When AgSi2P3 (Imm2, no. 44) is calculated with DFT-r2SCAN, the theoretical density is 3.67 g cm⁻³, the formation energy with respect to competing phases is -8 meV atom⁻¹ and the cohesive energy of the solid is 3.88 eV/atom.
When NbBeB (P6_3/mmc, no. 194) is calculated with DFT-PBEsol, the ρel-ph (T = 300 K, lowest-resistivity direction) is 9.66 uOhm cm, the electrical resistivity anisotropy ratio (max/min) is 1.04, the phonon-limited electrical resistivity at 77 K from the Ziman formula is 0.66 uOhm cm, the relative temperature coefficient of the electron-phonon resistivity, d(ln ρ)/dT, at room temperature is 0.48 % per K, the electron momentum relaxation time at room temperature (Drude model) is 55.8 fs and the ħω_p (PBEsol) is 3.00 eV.
We ran r²SCAN+rVV10 on TlF (Pbcm, no. 57) and found that its net magnetization is 0.0 μB/atom.
When Be (P63/mmc) is calculated with DFT-PBEsol, the c-axis ρe-ph at room temperature is 4.270 uOhm cm, the total EPC strength λ is 0.164 and the electronic mean free path ℓ at room temperature is 62.72 nm. As measured, it has a resistivity of 3.57 μΩ cm (along c, 298 K) and an electron–phonon coupling constant of 0.24 (crystalline state).
When CsOH·4H2O (P1, no. 1) is calculated with r²SCAN+rVV10, the theoretical density is 2.64 g cm⁻³ and the cohesive energy of the solid is 3.56 eV/atom.
When beta-Mg2Si is calculated with HSEsol, the calculated minimum direct energy gap is 2.566 eV. In the lab, it shows a smallest direct gap of 2.17 eV.
When CuAl6 (R-3, no. 148) is calculated with DFT-PBEsol, the theoretical density is 3.477 g cm⁻³, the average nearest-neighbour interatomic distance is 2.720 Å, the length of lattice vector a is 7.420 Å, the cell parameter along the c axis is 6.774 Å and the average distance from the Cu site to its 12 nearest neighbors is 2.776 Å.
We ran Vashishta (force field) on 2H-SiC (P6_3mc, no. 186) and found that its lowest optical-branch frequency at the BZ center (negative for an imaginary mode) is 262.9 1/cm.
When PbSnSeTe (R3m, no. 160) is calculated with PET-OMAD-S (machine-learned potential), the lowest optical-branch frequency at the BZ center (negative for an imaginary mode) is 39.66 1/cm.
When WTa3 (P4/mmm) (on the lattice of WMo3) is calculated with DFT-PBE, the density of states within about 0.2 eV of the Fermi energy is 0.890 states/eV per atom and the average electron speed at the Fermi level is 6.586 10⁵ m/s.
When Sr3Ga4O9 (P-1, no. 2) is calculated with DFT-r2SCAN, the formation energy is -2.5 eV/atom.
We ran AM05 on Hf2RuC (P6_3/mmc, no. 194) and found that its density of states within about 0.2 eV of the Fermi energy is 0.618 states/eV per atom.
We ran r²SCAN+rVV10 on Cs2LaIO6 (Fm-3m, no. 225) and found that its theoretical density is 6.37 g cm⁻³ and its cohesive energy of the solid is 4.30 eV/atom.
We ran r²SCAN+rVV10 on wurtzite MgTe and found that its formation energy is -1.0 eV/atom. In the lab, it shows a formation enthalpy of -209.2 kJ/mol (wurtzite, 298 K).
We ran r²SCAN+U on BaFeSiO4 (P2_1, no. 4) and found that its max. atomic moment is 3.27 μB, its saturation magnetisation μ_0M_s is 0.44 T and its energetic preference for ferromagnetism over the lowest-lying alternative ordering is 0.0 meV per magnetic atom.
When ThZrN2S (P3m1, no. 156) is calculated with DFT-HSE06, the calculated energy gap is 2.1 eV.
When AlB2-type TaB2 is calculated with DFT-PBE, the density of states within about 0.2 eV of the Fermi energy is 0.346 states/eV per atom and the average electron speed at the Fermi level is 8.558 10⁵ m/s.
When CoCuAl3 (P3m1, no. 156) is calculated with EAM (force field), the polycrystalline shear modulus in the Voigt-Reuss-Hill approximation is 15.61 GPa, the Hill Young's modulus EH is 44.26 GPa, the stiffness matrix element C11 is 112.9 GPa, the stiffness matrix element C12 is 97.32 GPa, the stiffness matrix element C13 is 64.93 GPa and the stiffness matrix element C33 is 128.4 GPa.
When CdZn2S3 (P3m1, no. 156) is calculated with DFT (LDA), the conduction-band effective mass is 0.15 m₀.
When half-Heusler NaZnSb is calculated with the learned potential PET-MAD, at its own relaxed structure and not DFT's, the average atomic volume at the MLIP-relaxed geometry is 22.89 Å³ per atom, the formation energy after relaxation with a machine-learned potential only is -0.384 eV/atom and the ML-predicted energy above hull at the ML-relaxed geometry is 51 meV atom⁻¹.
We ran DFT-r2SCAN on Nb2ZrC3 (P-3m1, no. 164) and found that its density of states within about 0.2 eV of the Fermi energy is 0.283 states/eV per atom, its directionally averaged bare plasma frequency is 5.450 eV, its in-plane Drude plasma frequency is 5.586 eV, its unscreened plasma frequency along c is 5.167 eV, its product of resistivity and electron mean free path, averaged over directions is 11.71 10⁻¹⁶ Ω m² and its in-plane ρ0 × λ (⊥ c) is 11.24 10⁻¹⁶ Ω m².
We ran derived from a calculation of masses (PBEsol's bands fitted to HSE06's, without spin-orbit coupling) on MoSeS (P-3m1, no. 164) and found that its limited electron density-of-states effective mass (HSE06) is 2.27 m₀.
When ordered Sn0.5Ge0.5O2 (I-4m2, no. 119) is calculated with HSE06@PBE, the calculated energy gap is 3.0 eV.
We ran PBEsol with the coupling to phonons on Ni3In2Se2 (R-3m, no. 166) and found that its Sommerfeld constant γ is 14.58 mJ/(mol K²).
We ran DFT-r2SCAN on AgMg2InTe4 (Pmn2_1, no. 31) and found that its cell volume per atom is 34 Å³ per atom.
When Ba2PBr (R-3m) (gap: G0W0, wavelength: 450, thickness: 500) is calculated with r²SCAN+rVV10 with independent particles and G0W0's gap, where absorption reaches 1 per μm, the photon energy at which the absorption coefficient reaches 1 μm⁻¹ is 2.33 eV.
When ordered Sr0.5Ca0.5Be2As2 (P-3m1, no. 164) is calculated with r²SCAN+rVV10, the theoretical density is 4.22 g cm⁻³, the formation energy with respect to competing phases is 10 meV atom⁻¹ and the cohesive energy of the solid is 3.95 eV/atom.
When Sc2TcO5 (C2/m, no. 12) is calculated with DFT-HSE06, the max. atomic moment is 1.31 μB and the saturation magnetisation μ_0M_s is 0.00 T.
When rocksalt ScAs is calculated with a learned potential, quasi-harmonic to first order, on a structure that the potential relaxed and DFT didn't, the αL (directional avg., 300 K, ML potential) is 9.1 ppm/K, the average linear CTE (300–1000 K, MLIP) is 9.7 ppm/K, the average Grüneisen parameter at room temperature from a machine-learning potential is 1.37, the thermal pressure coefficient at room temperature from a machine-learning potential is 2.60 MPa/K, the lattice thermal expansion coefficient (1/a)(da/dT) at room temperature with an ML potential is 9.1 ppm/K and the linear thermal expansion coefficient along the b axis at room temperature from a machine-learned potential is 9.1 ppm/K.
When CaB4O7 (Pmn21) is calculated with DFT-HSE06, the cell volume per atom is 8 Å³ per atom.
We ran DFT-r2SCAN on Mo2SeI2 (P1, no. 1) (without spin polarization) and found that its theoretical density is 6.04 g cm⁻³ and its cohesive energy of the solid is 3.77 eV/atom.
We ran DFT-PBEsol on epsilon-FeSi (3 GPa) and found that its lowest optical-branch frequency at the BZ center (negative for an imaginary mode) is 215.5 1/cm, its average κL at room temperature is 25.39 W/m·K and its Tr(κL)/3 at room temperature with zero isotopic mass variance is 26.01 W/m·K. In experiments on FeSi (P213) at ambient pressure, the thermal conductivity is 10 W/(m K) (298 K).